Simulation summary

Crystal & Symmetry & Theory & Remark & Result \\
\hline
half-Heusler TiPtSn & F-43m & r²SCANh & - & unit cell volume 234.8 Å³; number of formula units Z 4; volume per atom 19.57 Å³ \\
GdBiI6 & R3 & r²SCAN+rVV10 & - & volume of the unit cell (hexagonal axes) 1032 Å³; number of formula units Z 3 \\
CoAlO3 & P63/mmc & DFT (r2SCAN) & - & unit cell volume (10 atoms) 89.50 Å³; volume per atom 8.950 Å³ \\
AlSbO4 & P21 & MACE-MPA-0 (machine-learned potential) & - & cell volume V (12 atoms) 238.7 Å³ \\
LiBaN & P213 & r²SCAN+rVV10 & - & volume of the unit cell (12 atoms) 201.0 Å³ \\
hexagonal TaNbGe$_{2}$ & P$\bar{6}$m2, #187 & DFT (PBEsol) & - & unit-cell volume 85.98 Å³; number of atoms in the cell 4 \\
Ge2HfTiO6 & Fm-3m & TPSS & - & cell volume V (40 atoms) 500.1 Å³ \\
α-silver gallate & R$\bar{3}$m, #166 & DFT (PBEsol) & - & cell volume (hexagonal axes) 142.9 Å³; number of formula units Z 3; volume per atom 11.91 Å³ \\
monoclinic AgMnAlTe$_{3}$ & Cm, #8 & PBEsol+U & not the ground state & cell volume V (Z = 2) 368.5 Å³ \\
monoclinic TiAl$_{3}$N$_{4}$ & Pm, #6 & MACE-MPA-0 (machine-learned potential) & - & unit-cell volume 88.30 Å³; number of atoms in the cell 8 \\
cubic KNaTaNbO$_{6}$ & F$\bar{4}$3m, #216 & DFT (PBEsol) & - & cell volume V (40 atoms) 499.6 Å³; volume per atom 12.49 Å³ \\
ZrRuAuZn & I-4m2 & DFT (r2SCAN) & - & conventional cell volume (8 atoms) 130.4 Å³ \\
TaP & Fm-3m & DFT (PBEsol) & - & unit cell volume (Z = 4) 126.2 Å³; volume per atom 15.77 Å³ \\
rhombohedral BaLi$_{4}$As$_{2}$ & R$\bar{3}$m, #166 & r²SCAN+rVV10 & - & unit cell volume (hexagonal axes) 430.7 Å³; number of atoms in the cell 21 \\
orthorhombic Pt$_{6}$Ag$_{2}$Zn & Fmmm, #69 & MACE-MPA-0 (machine-learned potential) & - & volume of the unit cell (Z = 4) 568.9 Å³; volume per atom 15.80 Å³ \\
orthorhombic K$_{2}$SbNbO$_{6}$ & Pmm2, #25 & MACE-MPA-0 (machine-learned potential) & - & cell volume (10 atoms) 132.2 Å³ \\
cubic Li$_{2}$MgCd & Fm$\bar{3}$m, #225 & DFT (PBEsol) & - & volume of the unit cell 288.4 Å³; number of atoms in the cell 16 \\
tetragonal BaAu$_{2}$BAs & I4mm, #107 & r²SCAN+D3(BJ) & - & volume of the conventional unit cell (10 atoms) 232.9 Å³ \\
rhombohedral YSc$_{4}$N$_{5}$ & R$\bar{3}$m, #166 & PET-OMAD-S (machine-learned potential) & - & volume of the conventional unit cell (hexagonal axes, Z = 3) 352.5 Å³ \\
trigonal NbWS$_{2}$Se$_{2}$ & P3m1, #156 & GFN1-xTB (tight binding) & - & unit-cell volume (6 atoms) 105.4 Å³; volume per atom 17.57 Å³ \\
trigonal AgScTe$_{2}$ & P$\bar{3}$m1, #164 & r²SCAN+rVV10 & - & unit cell volume (4 atoms) 104.5 Å³ \\
Ba2HgO4 & I4/mmm & DFT (r2SCAN) & - & conventional cell volume 240.9 Å³; number of formula units Z 2 \\
B-type samarium sesquioxide & - & DFT (r2SCAN) & - & cell volume 448.5 Å³; number of formula units Z 6; volume per atom 14.95 Å³ \\
Mo$_{2}$GaC MAX phase & - & MACE-MPA-0 (machine-learned potential) & - & volume of the conventional unit cell (Z = 2) 106.2 Å³; volume per atom 13.27 Å³ \\
Rh3Pt2Ni & C2/m & MACE-MPA-0 (machine-learned potential) & - & cell volume 170.9 Å³; number of formula units Z 2 \\
monoclinic ZnTeO$_{4}$ & P2/c, #13 & DFT (r2SCAN) & - & unit cell volume 133.7 Å³; number of atoms in the cell 12 \\
W2Mo2SeTe7 & Cm & rev-vdW-DF2 & - & cell volume V (24 atoms) 601.3 Å³; volume per atom 25.06 Å³ \\
Ti6CoS2 & P-62m & SevenNet-l3i5 (machine-learned potential) & - & cell volume V 129.1 Å³; number of atoms in the cell 9 \\
orthorhombic dilithium metasilicate & Cmc2$_{1}$, #36 & r²SCAN+rVV10 & - & conventional cell volume (24 atoms) 231.6 Å³ \\
tetragonal GeSi$_{3}$ & P$\bar{4}$m2, #115 & DFT (PBEsol) & - & volume of the unit cell 164.9 Å³; number of formula units Z 2 \\
tetragonal Sc$_{2}$Au$_{2}$In & P4/mbm, #127 & DFT (r2SCAN) & - & unit cell volume 202.3 Å³; number of atoms in the cell 10 \\
tetragonal Pb$_{2}$ZrHfO$_{6}$ & P4/mmm, #123 & DFT (PBE) & - & conventional cell volume 145.7 Å³; number of atoms in the cell 10; volume per atom 14.57 Å³ \\